When PaCr$_{2}$B$_{6}$ (protactinium chromium boride) in Immm, orthorhombic is calculated with r2SCAN, the total magnetic moment is 0.00 μB/formula unit.
When GdCoGa$_{2}$ intermetallic in Cmmm, orthorhombic is calculated with r2SCAN, the magnetic moment is 0.00 μB per formula unit.
When CaHf$_{4}$N$_{5}$ (calcium hafnium nitride) in I4/m, tetragonal is calculated with r2SCAN, the total spin moment is 0.00 μB/formula unit.
When Cs$_{2}$PtSb$_{2}$ (cesium platinum antimonide) in Cmcm, orthorhombic is calculated with PBE, the net moment per formula unit is 0.00 μB.
When Ca3Pd in Cmcm is calculated with r2SCAN, the magnetic moment is 0.00 μB/formula unit.
We ran r²SCAN+rVV10 on Sn$_{2}$OF$_{2}$ in C2/m, monoclinic and found that its total spin moment is 0.00 μB/formula unit.
We ran PBEsol on TiMn$_{2}$Fe$_{5}$ intermetallic in I4/mmm, tetragonal (remark: doubtful; another spin order may be lower) and found that its total magnetic moment is 4.54 μB per formula unit.
We ran r2SCAN on Ni$_{6}$CdSnN$_{2}$ (nickel cadmium tin nitride) in Fm$\bar{3}$m, cubic and found that its net magnetic moment is 0.00 μB/formula unit.
When γ-BiB$_{3}$O$_{6}$ is calculated with r²SCAN+rVV10, the total magnetic moment per formula unit is 0.00 μB.
When TiSTe in P$\bar{6}$m2, hexagonal is calculated with HSE06, the net moment per formula unit is 0.06 μB.
When Ca$_{7}$Ga$_{3}$N$_{2}$ (calcium gallium nitride) in Cmmm, orthorhombic is calculated with r²SCAN+rVV10, the total spin moment is 0.00 μB per formula unit.
We ran r2SCAN on Ca$_{2}$IrBe intermetallic in P$\bar{3}$m1, trigonal and found that its magnetic moment is 0.00 μB/formula unit.